{"formula": "YScPd4Sn2", "sg": "R-3m", "case": "(11-20) surface, 6.9 Å film", "xc": "PET-OMAD-S (machine-learned potential)", "specific surface energy [J/m2]": 1.1}
{"formula": "Pb2HfO4", "sg": "R-3m", "case": "(0001) surface", "xc": "r2SCAN+U", "specific surface energy [J/m2]": 0.0}
{"formula": "B₂CoTa₂", "sg": "Immm, no. 71", "case": "(013) surface", "xc": "r2SCAN meta-GGA", "specific surface energy [J/m2]": 3.5}
{"formula": "CoCuSn₂", "sg": "P3̄m1, no. 164", "case": "(101̄0) surface, 13.8 Å film", "xc": "PET-OMat-S (machine-learned potential)", "specific surface energy [J/m2]": 0.9}
{"formula": "gamma-CMo", "sg": "P6̄m2, no. 187", "case": "(0001) surface, terminated by a half-occupied layer of C, with Mo beneath", "xc": "r2SCAN meta-GGA", "specific surface energy [J/m2]": 4.2}
{"formula": "Ge₇Y₃", "sg": "Cmmm, no. 65", "case": "(110) surface, terminated by a half-occupied layer of Ge, with Ge and Ge beneath", "xc": "r2SCAN meta-GGA", "specific surface energy [J/m2]": 0.9}
{"formula": "BaPO3F", "sg": "P21/c", "case": "(100) surface, ending in Ba over O", "xc": "r2SCAN meta-GGA", "specific surface energy [J/m2]": 0.4}
{"formula": "Pb₅SSe₃Te", "sg": "Cm, no. 8", "case": "(010) surface, 8.7 Å film", "xc": "r2SCAN meta-GGA", "specific surface energy [J/m2]": 0.3}
{"formula": "B₆GaO₁₈ScSr₆", "sg": "R3̄, no. 148", "case": "(101̄0) surface", "xc": "r2SCAN meta-GGA", "specific surface energy [J/m2]": 1.1}
{"formula": "Ru₃W", "sg": "I4/mmm, no. 139", "case": "(100) surface, 9.5 Å film", "xc": "optB86b-vdW", "remark": "doubtful: it includes the strain energy of another functional's geometry", "specific surface energy [J/m2]": 3.5}
{"formula": "In₂N₃Sc", "sg": "P3m1, no. 156", "case": "(112̄0) surface, 3.5 Å film", "xc": "HSE06 hybrid DFT", "specific surface energy [J/m2]": 1.3}
{"formula": "Br₂Co", "sg": "Pna2₁, no. 33", "case": "(110) surface", "xc": "r2SCAN+rVV10", "specific surface energy [J/m2]": 0.4}
{"formula": "AgAl₇", "sg": "R3̄m, no. 166", "case": "(112̄0) surface, 5.7 Å film", "xc": "r2SCAN meta-GGA", "specific surface energy [J/m2]": 1.0}
{"formula": "N₂TeZr₂", "sg": "P6₃/mmc, no. 194", "case": "(0001) surface", "xc": "r2SCAN meta-GGA", "specific surface energy [J/m2]": 0.7}
{"formula": "LaBi2Sb2", "sg": "Cmcm", "case": "(100) surface, 9.0 Å film", "xc": "r2SCAN meta-GGA", "remark": "doubtful: it includes the strain energy of another functional's geometry", "specific surface energy [J/m2]": 0.5}
{"formula": "Sc3Hf3Ru8Bi2", "sg": "Pm-3m", "case": "(110) surface", "xc": "DFT (PBEsol)", "specific surface energy [J/m2]": 2.0}
{"formula": "LuInO3", "sg": "R-3", "case": "(10-14) surface", "xc": "r2SCAN meta-GGA", "specific surface energy [J/m2]": 1.5}
{"formula": "C₄N₄S₃", "sg": "P2₁/m, no. 11", "case": "(100) surface", "xc": "r2SCAN+rVV10", "specific surface energy [J/m2]": 0.1}
{"formula": "Ag2CuAsS4", "sg": "I-4", "case": "(001) surface", "xc": "r2SCAN+rVV10", "remark": "may be polar", "specific surface energy [J/m2]": 1.0}
{"formula": "Ta4CN3", "sg": "P-6m2", "case": "(40-41) surface", "xc": "r2SCAN meta-GGA", "specific surface energy [J/m2]": 3.0}
{"formula": "AlO₄Ta", "sg": "C2/m, no. 12", "case": "(401̄) surface, terminated by 2 O, with Ta beneath", "xc": "r2SCAN meta-GGA", "specific surface energy [J/m2]": 1.0}
{"formula": "FeSi", "sg": "Pm3̄m, no. 221", "case": "(100) surface, terminated by a half-occupied layer of Si, with Fe beneath", "xc": "r2SCAN meta-GGA", "specific surface energy [J/m2]": 2.5}
{"formula": "BCu₂GaS₄", "sg": "Pna2₁, no. 33", "case": "(120) surface", "xc": "r2SCAN meta-GGA", "remark": "may be polar", "specific surface energy [J/m2]": 0.5}
{"formula": "Mg₂₃Sr₆", "sg": "Fm3̄m, no. 225", "case": "(331) surface", "xc": "r2SCAN meta-GGA", "specific surface energy [J/m2]": 0.7}